{"formula": "CsH2PO3Se", "sg": "Cm", "xc": "r2SCAN", "electron density-of-states effective mass [m₀]": 0.46, "Nc at 300 K [cm^-3]": 7.8e+18, "gap to the next-higher conduction band [eV]": 1.01, "hole effective mass mp* [m₀]": 5.0, "m*_DOS,h [m₀]": 10, "Nv at 300 K [cm^-3]": 8.2e+20}
{"formula": "Sc3RhGa3Si2", "sg": "P-62m", "xc": "r2SCAN", "Sc-3d N(EF) per eV per Sc atom": 0.48, "Rh-4d N(EF) per eV per Rh atom": 0.22, "Ga-4s N(EF) per eV per Ga atom": 0.012, "Ga-4p N(EF) per eV per Ga atom": 0.13, "Si-3p N(EF) per eV per Si atom": 0.068}
{"formula": "MnSnTe2", "sg": "R-3m", "xc": "r2SCAN+rVV10", "remark": "without LO-TO splitting", "ω_max(Γ) [1/cm]": 154}
{"formula": "Ba5Bi3", "sg": "P63/mcm", "xc": "r2SCAN+rVV10", "D_calc [g/cc]": 6.18, "decomposition energy ΔEd (compound minus competing phases) [meV/atom]": -42, "cohesive energy [eV atom⁻¹]": 3.50, "experiment": "density = 6.31 g/cm³ (Mn5Si3 type, X-ray diffraction)"}
{"formula": "Ni4IrPd3", "sg": "I4/mmm", "xc": "r2SCAN + spin-orbit coupling", "Ni orbital magnetic moment (spin quantization axis along c) [μB]": 0.077, "local orbital moment on Ni for spin quantisation along the a axis [μB]": 0.065}
{"formula": "CaSb₄Te₇", "sg": "P-3m1", "xc": "r2SCAN+rVV10", "stiffness matrix element C11 [GPa]": 74.0, "stiffness matrix element C12 [GPa]": 19.3, "stiffness matrix element C13 [GPa]": 19.9, "stiffness matrix element C33 [GPa]": 37.0, "stiffness matrix element C44 [GPa]": 22.2, "stiffness matrix element C14 [GPa]": 10.9}
{"formula": "Rb2NbMnF6", "sg": "Fm-3m", "xc": "PBEsol", "electron effective mass m* [m₀]": 0.47}
{"formula": "LaBiOSe₂", "sg": "P4/nmm", "xc": "r2SCAN+rVV10", "magnitude of CQ(Bi) [MHz]": 458, "highest Bi NQR frequency [MHz]": 76.3, "zz component of the O electric-field-gradient tensor in its principal axis system [×10²¹ V/m²]": 0.64, "EFG asymmetry (O)": 0.00, "magnitude of CQ(O) [MHz]": 0.397, "highest O NQR frequency [MHz]": 0.119}